DFT results

Task: estimate the r2SCAN meta-GGA result for HfSiO$_{4}$ with a crystalline MoN overlayer, interfacial oxygen 4.5 nm⁻² (remark: a learned potential made the glass; this method failed its lab check).
Answer: gate electrode EWF 5.350 eV

Task: estimate the r2SCAN meta-GGA result for BeZn$_{3}$S$_{4}$ [R3m] (at 600 K).
Answer: third-order force as a percentage of the second-order force for classical thermal displacements 26, 100 × τ$_{4ph}$⁻¹/τ$_{total}$⁻¹ for heat-carrying modes 21 and percent of lattice heat conduction due to interband phonon tunneling 3